Computed values

Within r²SCAN, against HSE06's band edges, interstitial N in Cu2ZnSnSe2S2 (Fmm2) is found to have a defect's donor level, below the conduction-band bottom of 0.62 eV and a defect's deepest level, from the nearer band edge of 0.21 eV.

Within r2SCAN, 119Sn Mössbauer spectroscopy of Mg-Ir-Sn compound Mg2Ir2Sn (C2/c, monoclinic) is found to have an isomer shift against CaSnO3 or SnO2 (Sn) of 1.72 mm/s, a quadrupole splitting (Sn) of 2.03 mm/s, a field gradient Vzz (Sn) of -24.2 ×10²¹ V/m² and a field gradient's asymmetry (Sn) of 0.30.

the V-Zn compound V3Zn (Cmmm, orthorhombic) was studied in r2SCAN (remark: With all its spins parallel, the crystal lies 0.51 meV per spin above this order in r2SCAN, which is far less than in the model. So its spins don't follow the model, and none of these values can be relied on), where its Curie Weiss temperature equals -245 K.

A dilute solid solution of gallium in Ta-W compound TaW7 (Im-3m, cubic) was studied in r2SCAN (remark: it replaces W; with a chemical potential of 0.0 eV for the replaced atom), where its heat of solution from its element equals 0.90 eV.

Within r²SCAN+U, Mg14CoMnO16 (magnesium cobalt manganese oxide) (Pmmm, orthorhombic) is found to have an electrons per atom (filled shells, Co 3d) of 7.2, a band centre from the valence band top (filled shells, Co 3d) of -3.42 eV, an electrons per atom (filled shells, Mn 3d) of 5.2, a band centre from the valence band top (filled shells, Mn 3d) of -2.59 eV, an electrons per atom (filled shells, O 2p) of 5.5 and a band centre from the valence band top (filled shells, O 2p) of -3.99 eV.

Y2MgNiO6 (yttrium magnesium nickel oxide) (R-3, rhombohedral) was studied in r²SCAN+U, where its quadrupole coupling size (O) equals 5.94 MHz and its highest NQR line (O) equals 1.76 MHz.

Within r²SCAN+rVV10, C16H12N2NiO5 (P-1, triclinic) is found to have a bulk over shear modulus of 2.23, a longitudinal sound speed of 3.61 km/s, a transverse sound speed of 1.91 km/s, a mean sound speed of 2.14 km/s, a Debye temperature of 295 K and a minimum lattice thermal conductivity of 0.89 W/(m K).

V_S migration in Zn3BeS4 (zinc beryllium sulfide) (I-42m, tetragonal) (ion charge: -2, path: the easiest) was studied in r²SCAN on a learned potential's paths, where its migration barrier equals 1.71 eV.

Within r2SCAN, the Hf-Nb-Be compound HfNb2Be9 (R-3m, rhombohedral) is found to have a wavelength (dip in reflectance) of 480 nm and a reflectance (dip in reflectance) of 48 %.

MgZnSi2As4 (I-4, tetragonal) was studied in r2SCAN, where its shear modulus equals 38.8 GPa, its Young's modulus equals 98.5 GPa, its Poisson ratio equals 0.27, its density equals 4.12 g/cm³, its hydrostatic bulk modulus equals 70.8 GPa and its universal anisotropy index equals 0.61.

Within r2SCAN, the Ti-Zn compound Ti4Zn3 (P6/mmm, hexagonal) is found to have a colour CIELAB (L*) of 80, a colour CIELAB (a*) of -2, a colour CIELAB (b*) of 7 and a colour CIELAB (C*) of 7.

Within r2SCAN, a (10-10)-oriented surface of Zr5Sn3S (zirconium tin sulfide) (P63/mcm, hexagonal) (top layer Sn, then Zr) is found to have a tensile surface stress averaged over directions of 3.1 N/m.